Simulation summary

formula & space group & theory & result \\
\hline
K2Na2ThSe4 & C2/m & r²SCAN+rVV10 & magnitude of C$_{Q}$(Na) 1.71 MHz; highest NQR transition frequency for Na 0.965 MHz; V$_{zz}$ at the Th nucleus 17.1 ×10²¹ V/m²; quadrupole asymmetry parameter for thorium 0.74; magnitude of C$_{Q}$(Th) 1284 MHz; highest NQR transition frequency for Th 354 MHz \\
Al$_{2}$Ir$_{2}$Fe$_{2}$TaTi & No. 115 & r2SCAN meta-GGA & magnitude of C$_{Q}$(Ta) 57.7 MHz; highest NQR transition frequency for Ta 12.2 MHz; V$_{zz}$ at the Fe nucleus 1.23 ×10²¹ V/m²; quadrupole asymmetry parameter for iron 0.25 \\
BaLaZrN3 & P21/m & r2SCAN meta-GGA & magnitude of C$_{Q}$(La) 77.8 MHz; highest NQR transition frequency for La 16.5 MHz; V$_{zz}$ at the Zr nucleus 5.04 ×10²¹ V/m²; quadrupole asymmetry parameter for zirconium 0.70; magnitude of C$_{Q}$(Zr) 21.4 MHz; highest NQR transition frequency for Zr 5.96 MHz \\
Bi$_{2}$GaIn$_{6}$ & No. 12 & r²SCAN+rVV10 & magnitude of C$_{Q}$(Bi) 119 MHz; highest NQR transition frequency for Bi 18.7 MHz \\
Ga$_{2}$MnF$_{6}$ & No. 15 & r²SCAN+U & magnitude of C$_{Q}$(Ga) 50.6 MHz; highest NQR transition frequency for Ga 25.5 MHz \\
PaNBr & R-3m & r²SCAN+rVV10 & magnitude of C$_{Q}$(Br) 24.6 MHz; highest NQR transition frequency for Br 12.3 MHz \\
Li2CaGeBr6 & C2/c & r²SCAN+rVV10 & magnitude of C$_{Q}$(Ca) 0.466 MHz; highest NQR transition frequency for Ca 0.100 MHz; V$_{zz}$ at the Ge nucleus -1.65 ×10²¹ V/m²; quadrupole asymmetry parameter for germanium 0.84; magnitude of C$_{Q}$(Ge) 7.84 MHz; highest NQR transition frequency for Ge 1.23 MHz \\
Tc$_{2}$Ba$_{6}$ON$_{6}$ & No. 148 & r2SCAN meta-GGA & magnitude of C$_{Q}$(Tc) 74.6 MHz; highest NQR transition frequency for Tc 12.4 MHz; V$_{zz}$ at the O nucleus 0.20 ×10²¹ V/m²; quadrupole asymmetry parameter for oxygen 0.77; magnitude of C$_{Q}$(O) 0.127 MHz; highest NQR transition frequency for O 0.035 MHz \\
Ni$_{2}$CuGe$_{4}$O$_{12}$ & No. 2 & r²SCAN+U & magnitude of C$_{Q}$(Ni) 3.68 MHz; highest NQR transition frequency for Ni 2.07 MHz \\
Sn$_{3}$Ni$_{4}$Ca$_{2}$Ge & No. 115 & r2SCAN meta-GGA & magnitude of C$_{Q}$(Ge) 33.8 MHz; highest NQR transition frequency for Ge 5.63 MHz \\
LiTaO$_{3}$ (lithium tantalate) & No. 99 & r2SCAN meta-GGA & magnitude of C$_{Q}$(Ta) 81.6 MHz; highest NQR transition frequency for Ta 17.5 MHz \\
C$_{6}$H$_{4}$CuNO$_{2}$ & No. 43 & r²SCAN+rVV10 & magnitude of C$_{Q}$(Cu) 55.9 MHz; highest NQR transition frequency for Cu 28.5 MHz \\
C10H8Cl2CuN2 & C2/c & r²SCAN+rVV10 & magnitude of C$_{Q}$(Cu) 50.1 MHz; highest NQR transition frequency for Cu 25.1 MHz; V$_{zz}$ at the Cl nucleus 12.5 ×10²¹ V/m²; quadrupole asymmetry parameter for chlorine 0.37; magnitude of C$_{Q}$(Cl) 24.7 MHz; highest NQR transition frequency for Cl 12.6 MHz \\
NbPuO$_{6}$ & No. 148 & r²SCAN+U & magnitude of C$_{Q}$(O) 3.41 MHz; highest NQR transition frequency for O 1.02 MHz \\
AmRbO$_{2}$ & No. 166 & r2SCAN meta-GGA & magnitude of C$_{Q}$(O) 0.743 MHz; highest NQR transition frequency for O 0.223 MHz \\
RbNbO$_{9}$S$_{2}$ & No. 62 & r2SCAN meta-GGA & magnitude of C$_{Q}$(Nb) 40.7 MHz; highest NQR transition frequency for Nb 6.56 MHz \\
TcSrBr$_{6}$ & No. 12 & r²SCAN+rVV10 & magnitude of C$_{Q}$(Tc) 2.27 MHz; highest NQR transition frequency for Tc 0.352 MHz \\
C$_{10}$H$_{8}$Cl$_{2}$HgN$_{2}$S$_{2}$ & No. 15 & r²SCAN+rVV10 & magnitude of C$_{Q}$(S) 41.6 MHz; highest NQR transition frequency for S 22.9 MHz; V$_{zz}$ at the Cl nucleus 18.7 ×10²¹ V/m²; quadrupole asymmetry parameter for chlorine 0.02; magnitude of C$_{Q}$(Cl) 37.0 MHz; highest NQR transition frequency for Cl 18.5 MHz \\
VNbB$_{4}$ & No. 191 & r2SCAN meta-GGA & magnitude of C$_{Q}$(V) 1.75 MHz; highest NQR transition frequency for V 0.375 MHz; V$_{zz}$ at the B nucleus 0.20 ×10²¹ V/m²; quadrupole asymmetry parameter for boron 0.00; magnitude of C$_{Q}$(B) 0.198 MHz; highest NQR transition frequency for B 0.099 MHz \\
Sc2MnGe2 & P4/mbm & r2SCAN meta-GGA & magnitude of C$_{Q}$(Mn) 28.2 MHz; highest NQR transition frequency for Mn 8.45 MHz; V$_{zz}$ at the Ge nucleus 8.81 ×10²¹ V/m²; quadrupole asymmetry parameter for germanium 0.78; magnitude of C$_{Q}$(Ge) 41.7 MHz; highest NQR transition frequency for Ge 6.60 MHz \\